DFT results

DFT (PBEsol) run on C2Ca3SeSi [Cmmm, orthorhombic] (remark: doubtful) finished: harmonic average of the effective mass of holes over crystal directions = 0.652 mₑ
rev-vdW-DF2 run on scheelite-type GeHfO4 finished: incompressibility = 227 GPa; vs experiment: bulk modulus = 242 GPa
r2SCAN+U run on KMoF4 (potassium molybdenum fluoride) [P-1, triclinic] finished: K-site V_zz = 2.22 ×10²¹ V/m², electric field gradient asymmetry η at the potassium nucleus = 0.26, K quadrupolar coupling magnitude = 3.23 MHz, highest-frequency K NQR line = 1.63 MHz
r2SCAN meta-GGA run on Fe-Zn compound Fe6Zn [P4/nmm, tetragonal] finished: site magnetic moment (max.) = 2.82 μB, saturation magnetization = 0.00 T, unsigned degree of spin polarisation at E_F = 0.00 %, lowest energy among non-FM spin configurations, referenced to FM = -13 meV per magnetic atom
r2SCAN meta-GGA run on LiNpSSe [R3m, rhombohedral] finished: magnetic moment per atom = 1.00 μB per atom
r2SCAN meta-GGA run on BaAg2SnS4 (barium silver tin sulfide) [I222, orthorhombic] finished: isotropic average of the static dielectric tensor = 12.1, mean polar phonon frequency = 22 meV, ⟨ħω_ph⟩ = 19 meV
r2SCAN meta-GGA run on Mo2.5V2.5Si3 [I4/mcm], random alloy finished: enthalpy of formation = -0.53 eV/atom
r2SCAN meta-GGA run on a-ZTO (Sn:Zn = 59:41) (remark: a learned potential made the glass) finished: low-frequency dielectric constant = 14.862